* BiRu2O6 (P-31m): r²SCAN electron eff. mass (ab plane) 1.2 mₑ, electron effective mass along [001] 4.0 mₑ
* CuGeSiP3 (Cm), at T = 300 K: r²SCAN phonon thermal conductivity (κ_ph) 28 W/(m·K), lattice thermal conductivity κ_pure of isotopically pure material 29 W/(m·K), κ_L at 100 nm grain size 9.4 W/(m·K), thermal diffusivity α (lattice only) 15 mm²/s, ρc_v 1.91 MJ/(m³ K), C_v-weighted anharmonic phonon linewidth as % of frequency 0.76
* K3AgPu2O9 (P-3m1): r2SCAN+U average Bader volume of K 18.2 Å³, average Bader volume of Ag 15.9 Å³, average Bader volume of Pu 13.2 Å³, average Bader volume of O 14.5 Å³
* Hf2Ti2N3 (C2/m): r²SCAN shortest Ti–N bond length 2.07 angstrom, shortest Hf–N bond length 2.21 angstrom
* BaAg2Al2 (I4/mmm): r²SCAN reflectance at 450 nm 55 %, reflectance at 550 nm 70 %, reflectance at 633 nm 69 %, reflectance at 650 nm 68 %
* SrAuGe3 (I4mm): PET-OMAD-S (machine-learned potential) bulk modulus K 70 GPa
* Sr2CaPd2 (Immm): r²SCAN Bader partial charge averaged over Sr sites 1.23 e, Bader partial charge averaged over Ca sites 1.18 e, Bader partial charge averaged over Pd sites -1.82 e
* rutile SnO2 (P42/mnm), palladium substituting for tin: r2SCAN with HSE06 band edges (remark: further charges may be stable) (+/0) donor level above the valence band 0.74 eV, (+/0) donor level below the conduction band 2.10 eV
* C3H7ClN8 (P-1): r2SCAN+rVV10 electron effective mass for density of states calculations 6.3 mₑ, CB effective density of states at 300 K 4e+20 cm⁻³, energy separation between the two lowest conduction bands 0.29 eV, hole effective mass 34 mₑ, m_h* (DOS) 20 mₑ, valence-band effective DOS at 300 K 2.3e+21 cm⁻³
* Cr2MnZnN (Amm2): r²SCAN N_3d(E_F) of Cr in states/(eV·Cr atom) 0.28, N_3d(E_F) of Mn in states/(eV·Mn atom) 0.16, N_3d(E_F) of Zn in states/(eV·Zn atom) 0.004, N_2p(E_F) of N in states/(eV·N atom) 0.043
* antiperovskite Co3InN: r²SCAN unscreened free-carrier plasma energy ħω_p 2.87 eV, first (lowest) plasmon energy 15.07 eV, solar absorptance at zero transmittance 52 %, luminous transmittance of a 10 nm thick film 29 %, interband ε_2 averaged over 800–2500 nm 19
* Sr11Os4O24 (I41/a): r²SCAN total spin mag. moment incl. SO coupling 0.07 μB per formula unit
* Ba5Ga5Si (P-6m2): r²SCAN (remark: metallic, and in good metals electrons carry most of the heat) K/μ 1.64, longitudinal speed of sound 3.36 km s⁻¹, shear-wave speed c_s 1.95 km s⁻¹, average acoustic velocity 2.16 km s⁻¹, Debye temperature 207 K, minimum lattice thermal conductivity κ_min 0.42 W/(m·K)
* TiPtAl2 (P21/m): r²SCAN formation enthalpy -0.74 eV atom⁻¹
* CrAu5 (C2/m): r²SCAN elastic constant C44 33.6 GPa, elastic constant C55 21.2 GPa, elastic constant C66 36.5 GPa, elastic constant C15 11.1 GPa, elastic constant C25 -7.1 GPa, elastic constant C35 -9.0 GPa
* LiBa3Ru2O9 (001) surface (Cmcm), outermost layer half a plane of Li, subsurface BaO3, from the bulk band edges: r²SCAN E_vac − E_VBM 4.21 eV
* In3Ga3P4As2 (P3m1): GGA-PBEsol (remark: doubtful: the gap is so narrow that the bands may be crossed or inverted) theoretical energy band gap 0.14 eV
* Zn(NH3)2(NH2)Br (P21/c): r2SCAN+rVV10 Bader partial charge averaged over Zn sites 1.18 e, Bader partial charge averaged over N sites -1.23 e, Bader partial charge averaged over H sites 0.41 e, Bader partial charge averaged over Br sites -0.74 e
* a-Si–B–O (27.6 at.% Si, 6.9 at.% B and 65.5 at.% O): r2SCAN+rVV10 (remark: a learned potential made the glass; the cells have voids) P-wave velocity V_P 5.37 km s⁻¹, shear sound velocity 3.17 km s⁻¹
* Tl2InVCl6 (P-1): r2SCAN+U+rVV10 V/N 27.6 Å³ per atom
* Ba2BiInSeS4 (Cmc21): HSE theoretical min. direct gap 2.81 eV, theoretical fundamental gap including spin–orbit effects 2.02 eV
* Ir2MoGa (P4/mmm): r²SCAN average Bader volume of Ir 17.3 Å³, average Bader volume of Mo 12.5 Å³, average Bader volume of Ga 9.9 Å³
* C13H21NO2 (P-1): r2SCAN+rVV10 ΔE_hull 86 meV per atom, cohesion energy 4.57 eV atom⁻¹, theoretical density 1.24 g/cm³
* rhombohedral NiBr2(0001)/orthorhombic V2MoO8(010): r2SCAN+rVV10 work of separation 0.266 J/m², shortest interfacial contact distance 3.23 angstrom, interface dipole barrier -0.244 eV
* Nb2Co (111) surface (I4/mcm), treated as non-magnetic: r²SCAN surface energy γ 2.76 J/m²
* Ca2Pd3CuGa4 (P-4m2): r²SCAN G 16.9 GPa, Young's modulus 47.7 GPa, Poisson's ratio σ 0.41, theoretical density 6.62 g/cm³, bulk modulus 88.8 GPa, Ranganathan–Ostoja-Starzewski anisotropy index 1.4
* cubic diamond (C), oxygen substitutional paired with a tin substitutional: HSE pairing energy (positive if bound) for E_F at the VBM 2.78 eV, pairing energy (positive if bound) for E_F at midgap 3.57 eV, pairing energy (positive if bound) for E_F at the CBM 5.06 eV, pairing energy (positive if bound) for neutral pair from neutral constituents 3.57 eV
* Sc2Fe (P-1): r²SCAN magnetic moment per atom 0.00 μB per atom
* Lu(ClO4)3·3H2O (P-1): r2SCAN+rVV10 shifted to the HSE06 gap RI (λ = 589 nm, close to the ac-plane normal) 1.60, refractive index n at 38° from [100] (λ = 589 nm) 1.61, 589 nm refractive index for polarization 48° off the c-axis 1.62
* Pd6Cu2Ag (P-6m2): r²SCAN C_abs/V of a small sphere in water (400–700 nm) 19 μm²/μm³, C_abs/V of a small sphere in water (700–1350 nm) 4.3 μm²/μm³
* C15 GdMg2 (110) surface, outermost layer half a plane of Mg, subsurface GdMg: r²SCAN directionally averaged tensile surface stress 0.3 N/m
* Ag3NSeO3 (R3c): r²SCAN elastic constant C11 80.4 GPa, elastic constant C12 51.8 GPa, elastic constant C13 42.1 GPa, elastic constant C33 64.8 GPa, elastic constant C44 10.4 GPa, elastic constant C14 7.6 GPa